{"compound": "BaCaAgF7", "space_group": "P21/c", "method": "r²SCAN shifted to the HSE06 gap", "long-wavelength index of refraction": 1.70, "clamped-ion dielectric permittivity ε(∞)": 2.89, "index of refraction at 589 nm": 1.77, "birefringence Δn at long wavelengths": 0.056, "Δn(589 nm)": 0.076, "Abbe's number": 9.6}
{"compound": "BaRuPoO6", "space_group": "P312", "method": "r²SCAN shifted to the HSE06 gap", "long-wavelength index of refraction": 2.79, "clamped-ion dielectric permittivity ε(∞)": 7.78, "birefringence Δn at long wavelengths": 0.890, "Δn(589 nm)": 0.712, "direct-transition absorption onset at α = 1 × 10⁴ cm⁻¹ [eV]": 1.60, "calculated offset of the absorption onset above the band gap [eV]": 0.03}
{"compound": "C5H9NO3S", "space_group": "P-1", "method": "r²SCAN+rVV10 shifted to the HSE06 gap", "long-wavelength index of refraction": 1.70, "clamped-ion dielectric permittivity ε(∞)": 2.91, "index of refraction at 589 nm": 1.74, "birefringence Δn at long wavelengths": 0.349, "Δn(589 nm)": 0.407, "Abbe's number": 23}
{"compound": "Ba(OH)Br", "space_group": "Pnma", "method": "r²SCAN shifted to the HSE06 gap", "long-wavelength index of refraction": 1.75, "clamped-ion dielectric permittivity ε(∞)": 3.07, "index of refraction at 589 nm": 1.78, "birefringence Δn at long wavelengths": 0.039, "Δn(589 nm)": 0.043, "Abbe's number": 40}
{"compound": "BaGaNpO6", "space_group": "P312", "method": "r²SCAN shifted to the HSE06 gap", "long-wavelength index of refraction": 2.02, "clamped-ion dielectric permittivity ε(∞)": 4.09, "index of refraction at 589 nm": 2.10, "birefringence Δn at long wavelengths": 0.104, "Δn(589 nm)": 0.124, "Abbe's number": 16}
{"compound": "C17H11Br2NO2", "space_group": "P-1", "method": "r²SCAN+rVV10 shifted to the HSE06 gap", "long-wavelength index of refraction": 1.94, "clamped-ion dielectric permittivity ε(∞)": 3.78, "index of refraction at 589 nm": 2.09, "birefringence Δn at long wavelengths": 0.477, "Δn(589 nm)": 0.671, "direct-transition absorption onset at α = 1 × 10⁴ cm⁻¹ [eV]": 2.03}
{"compound": "TlPbF3", "space_group": "R3c", "method": "r²SCAN shifted to the HSE06 gap+SOC", "long-wavelength index of refraction": 1.90, "clamped-ion dielectric permittivity ε(∞)": 3.61, "index of refraction at 589 nm": 1.95, "birefringence Δn at long wavelengths": 0.064, "Δn(589 nm)": 0.074, "Abbe's number": 23}
{"compound": "Y2OI3", "space_group": "C2/m", "method": "r²SCAN+rVV10 shifted to the HSE06 gap", "long-wavelength index of refraction": 2.34, "clamped-ion dielectric permittivity ε(∞)": 5.50, "index of refraction at 589 nm": 2.20, "birefringence Δn at long wavelengths": 0.213, "Δn(589 nm)": 1.109, "direct-transition absorption onset at α = 1 × 10⁴ cm⁻¹ [eV]": 1.41}
{"compound": "AuRhF6", "space_group": "R-3", "method": "r²SCAN shifted to the HSE06 gap", "long-wavelength index of refraction": 3.06, "clamped-ion dielectric permittivity ε(∞)": 9.34, "index of refraction at 589 nm": 1.24, "birefringence Δn at long wavelengths": 0.355, "Δn(589 nm)": 0.309, "direct-transition absorption onset at α = 1 × 10⁴ cm⁻¹ [eV]": 1.48}
{"compound": "CsCdAuSe2", "space_group": "Cmme", "method": "r²SCAN+rVV10 shifted to the HSE06 gap", "long-wavelength index of refraction": 2.36, "clamped-ion dielectric permittivity ε(∞)": 5.58, "index of refraction at 589 nm": 2.51, "birefringence Δn at long wavelengths": 0.063, "Δn(589 nm)": 0.052, "Abbe's number": 12}
{"compound": "CeCdI6", "space_group": "P-31m", "method": "r²SCAN+rVV10 shifted to the HSE06 gap", "long-wavelength index of refraction": 2.30, "clamped-ion dielectric permittivity ε(∞)": 5.30, "index of refraction at 589 nm": 2.83, "birefringence Δn at long wavelengths": 0.072, "Δn(589 nm)": 0.212, "direct-transition absorption onset at α = 1 × 10⁴ cm⁻¹ [eV]": 1.86}
{"compound": "Ca2GdTaO6", "space_group": "Pc", "method": "r²SCAN shifted to the HSE06 gap", "long-wavelength index of refraction": 1.96, "clamped-ion dielectric permittivity ε(∞)": 3.84, "index of refraction at 589 nm": 1.99, "birefringence Δn at long wavelengths": 0.040, "Δn(589 nm)": 0.043, "Abbe's number": 43}
{"compound": "NaLaS2", "space_group": "R-3m", "method": "r²SCAN+rVV10 shifted to the HSE06 gap", "long-wavelength index of refraction": 2.22, "clamped-ion dielectric permittivity ε(∞)": 4.94, "index of refraction at 589 nm": 2.33, "birefringence Δn at long wavelengths": 0.118, "Δn(589 nm)": 0.139, "Abbe's number": 14}
{"compound": "Na2Ni2NpS4", "space_group": "C2/m", "method": "r²SCAN shifted to the HSE06 gap", "long-wavelength index of refraction": 2.75, "clamped-ion dielectric permittivity ε(∞)": 7.54, "index of refraction at 589 nm": 3.86, "birefringence Δn at long wavelengths": 0.746, "Δn(589 nm)": 2.283, "direct-transition absorption onset at α = 1 × 10⁴ cm⁻¹ [eV]": 1.95}
{"compound": "GePO3F", "space_group": "P21/c", "method": "r²SCAN+rVV10 shifted to the HSE06 gap", "long-wavelength index of refraction": 1.69, "clamped-ion dielectric permittivity ε(∞)": 2.86, "index of refraction at 589 nm": 1.71, "birefringence Δn at long wavelengths": 0.045, "Δn(589 nm)": 0.051, "Abbe's number": 42}
{"compound": "TaNb2O7F", "space_group": "Cmmm", "method": "r²SCAN shifted to the HSE06 gap", "long-wavelength index of refraction": 2.27, "clamped-ion dielectric permittivity ε(∞)": 5.15, "index of refraction at 589 nm": 2.36, "birefringence Δn at long wavelengths": 0.425, "Δn(589 nm)": 0.517, "Abbe's number": 18}